crystal; symmetry; functional; result
KBaBiO4; I4mm; r2SCAN; "mean atoms-in-molecules (AIM) basin volume for K 19.1 Å³; mean atoms-in-molecules (AIM) basin volume for Ba 25.1 Å³; mean atoms-in-molecules (AIM) basin volume for Bi 12.3 Å³; mean atoms-in-molecules (AIM) basin volume for O 15.9 Å³"
AuTeI3; P1; r2SCAN+rVV10; "mean atoms-in-molecules (AIM) basin volume for Au 28.8 Å³; mean atoms-in-molecules (AIM) basin volume for Te 30.1 Å³; mean atoms-in-molecules (AIM) basin volume for I 43.6 Å³"
PdPt2Zn; Cmmm; r2SCAN; "mean atoms-in-molecules (AIM) basin volume for Pd 13.9 Å³; mean atoms-in-molecules (AIM) basin volume for Pt 17.2 Å³; mean atoms-in-molecules (AIM) basin volume for Zn 10.3 Å³"
Mn2AlC; P63/mmc; r2SCAN; "mean atoms-in-molecules (AIM) basin volume for Mn 11.1 Å³; mean atoms-in-molecules (AIM) basin volume for Al 13.7 Å³; mean atoms-in-molecules (AIM) basin volume for C 9.2 Å³"
ZnVAsO6; P-31c; r2SCAN; "mean atoms-in-molecules (AIM) basin volume for Zn 9.1 Å³; mean atoms-in-molecules (AIM) basin volume for V 6.1 Å³; mean atoms-in-molecules (AIM) basin volume for As 5.7 Å³; mean atoms-in-molecules (AIM) basin volume for O 11.6 Å³"
BaNi2In9; P6/mmm; r2SCAN; "mean atoms-in-molecules (AIM) basin volume for Ba 31.4 Å³; mean atoms-in-molecules (AIM) basin volume for Ni 15.6 Å³; mean atoms-in-molecules (AIM) basin volume for In 25.1 Å³"
Zr2Ta4C3P3; C2/c; r2SCAN; "mean atoms-in-molecules (AIM) basin volume for Zr 11.8 Å³; mean atoms-in-molecules (AIM) basin volume for Ta 12.5 Å³; mean atoms-in-molecules (AIM) basin volume for C 12.6 Å³; mean atoms-in-molecules (AIM) basin volume for P 19.4 Å³"
CaLa8Ru4; C2/m; r2SCAN; "mean atoms-in-molecules (AIM) basin volume for Ca 37.8 Å³; mean atoms-in-molecules (AIM) basin volume for La 31.8 Å³; mean atoms-in-molecules (AIM) basin volume for Ru 32.0 Å³"
La4Co3; R-3m; r2SCAN; "mean atoms-in-molecules (AIM) basin volume for La 25.2 Å³; mean atoms-in-molecules (AIM) basin volume for Co 24.9 Å³"
CsLuNb6Cl18; P-31c; r2SCAN; "mean atoms-in-molecules (AIM) basin volume for Cs 41.2 Å³; mean atoms-in-molecules (AIM) basin volume for Lu 13.6 Å³; mean atoms-in-molecules (AIM) basin volume for Nb 13.8 Å³; mean atoms-in-molecules (AIM) basin volume for Cl 27.9 Å³"
La6AuN; R-3; r2SCAN; "mean atoms-in-molecules (AIM) basin volume for La 34.9 Å³; mean atoms-in-molecules (AIM) basin volume for Au 37.6 Å³; mean atoms-in-molecules (AIM) basin volume for N 15.4 Å³"
Ca2RuIr3Ga4; P-4m2; r2SCAN; "mean atoms-in-molecules (AIM) basin volume for Ca 13.4 Å³; mean atoms-in-molecules (AIM) basin volume for Ru 20.3 Å³; mean atoms-in-molecules (AIM) basin volume for Ir 25.9 Å³; mean atoms-in-molecules (AIM) basin volume for Ga 14.3 Å³"
V12FePt3; Pmmm; r2SCAN; "mean atoms-in-molecules (AIM) basin volume for V 11.0 Å³; mean atoms-in-molecules (AIM) basin volume for Fe 16.5 Å³; mean atoms-in-molecules (AIM) basin volume for Pt 22.3 Å³"
Rh2PdSb; P4/mmm; r2SCAN; "mean atoms-in-molecules (AIM) basin volume for Rh 15.4 Å³; mean atoms-in-molecules (AIM) basin volume for Pd 15.0 Å³; mean atoms-in-molecules (AIM) basin volume for Sb 15.9 Å³"
Pb2BiAlS5; Cmc21; r2SCAN; "mean atoms-in-molecules (AIM) basin volume for Pb 24.3 Å³; mean atoms-in-molecules (AIM) basin volume for Bi 21.9 Å³; mean atoms-in-molecules (AIM) basin volume for Al 5.3 Å³; mean atoms-in-molecules (AIM) basin volume for S 29.0 Å³"
Na2CeSb2S6; C2/m; r2SCAN+rVV10; "mean atoms-in-molecules (AIM) basin volume for Na 9.4 Å³; mean atoms-in-molecules (AIM) basin volume for Ce 18.6 Å³; mean atoms-in-molecules (AIM) basin volume for Sb 19.9 Å³; mean atoms-in-molecules (AIM) basin volume for S 32.1 Å³"